{"formula": "CoPtSi2", "sg": "Pmc21", "xc": "MACE-MPA-0 (machine-learned potential)", "volume of the conventional unit cell [Å³]": 107.6, "number of atoms in the cell": 8}
{"formula": "Fe3RhSi4", "sg": "R3", "xc": "PET-OMat-S (machine-learned potential)", "unit cell volume (hexagonal axes, 24 atoms) [Å³]": 278.4}
{"formula": "ZnGeS2", "sg": "R-3m", "xc": "WC", "conventional cell volume (hexagonal axes) [Å³]": 212.9, "number of atoms in the cell": 12, "volume per atom [Å³]": 17.74}
{"formula": "BaRh2GeP", "sg": "#107", "xc": "r²SCAN+D3(BJ)-ATM+SOC", "unit cell volume [Å³]": 205.8, "number of formula units Z": 2, "volume per atom [Å³]": 20.58}